{"formula": "CaBiO3", "sg": "R3", "case": "at 600 K", "xc": "DFT-r2SCAN", "lattice thermal conductivity along the a axis within a single 100 nm grain [W/(m·K)]": 1.8, "b-axis lattice thermal conductivity of a single 100 nm grain [W/(m·K)]": 1.8, "lattice thermal conductivity κL of an individual 100 nm crystallite along the c axis [W/(m·K)]": 1.5}
{"formula": "Li4RuH6", "sg": "R-3c", "case": "at 300 K", "xc": "DFT-r2SCAN", "lattice thermal conductivity along the a axis within a single 100 nm grain [W/(m·K)]": 2.7, "b-axis lattice thermal conductivity of a single 100 nm grain [W/(m·K)]": 2.7, "lattice thermal conductivity κL of an individual 100 nm crystallite along the c axis [W/(m·K)]": 3.6}
{"formula": "SrMnSn", "sg": "P4/nmm", "case": "at 600 K", "xc": "DFT-r2SCAN", "lattice thermal conductivity along the a axis within a single 100 nm grain [W/(m·K)]": 1.8, "b-axis lattice thermal conductivity of a single 100 nm grain [W/(m·K)]": 1.8, "lattice thermal conductivity κL of an individual 100 nm crystallite along the c axis [W/(m·K)]": 0.94}
{"formula": "NiSO4", "sg": "Cmcm", "case": "at 600 K", "xc": "r2SCAN+U", "lattice thermal conductivity along the a axis within a single 100 nm grain [W/(m·K)]": 5.3, "b-axis lattice thermal conductivity of a single 100 nm grain [W/(m·K)]": 3.5, "lattice thermal conductivity κL of an individual 100 nm crystallite along the c axis [W/(m·K)]": 3.9}